Computed values

According to N12, monoclinic La3YRh4 in #8 has a unit-cell volume (Z = 2) of 359.4 Å³.